Simulation summary

Task: estimate the r2SCAN result for the (100) face of Fe2Y5 in C2/c (7.7 Å thick film).
Answer: computed VBM–CBM gap 0.0 eV

Experiment gives NbCuO3 (C2/m) a band gap of 2.0 eV (approximate value).
Task: estimate the HSE06 result for NbCuO3 in P2_1/c.
Answer: computed VBM–CBM gap 1.8 eV

Q: What does LDA (VWN) give for AuAs in Imma?
A: The computed VBM–CBM gap is 0.0 eV.

Task: estimate the HSE06 result for Gd3OSF5 in Pm.
Answer: computed VBM–CBM gap 4.7 eV

Q: What does revTPSS give for MnCo2In in Fm-3m?
A: The computed VBM–CBM gap is 0.0 eV.

Q: What does HSE06 give for ordered Cd0.25Zn0.75S0.25Te0.75 in R3m?
A: The computed VBM–CBM gap is 1.8 eV.

Experiment gives SnO2 (rutile, P42/mnm) a band gap of 3.6 eV (single crystal).
Q: What does HSE06 give for SnO2 (tin(IV) oxide) in C2/m?
A: The computed VBM–CBM gap is 3.2 eV.

Task: estimate the HISS+SOC result for Zr2P2O in C2/m (biaxial ε∥ = -2%, (100) plane).
Answer: computed VBM–CBM gap 0.0 eV

Task: estimate the HSE06 result for PtNaRbH6 in P312.
Answer: computed VBM–CBM gap 5.0 eV

Task: estimate the HSE06 result for KBC in P-6m2.
Answer: computed VBM–CBM gap 0.6 eV

Task: estimate the HSE06 result for Hf2TiSiO8 in I-4m2 (at 3 GPa).
Answer: computed VBM–CBM gap 5.6 eV

Q: What does BEEF-vdW give for Al4TaY in F-43m (constrained to the ScTaAl4 lattice)?
A: The computed VBM–CBM gap is 0.0 eV.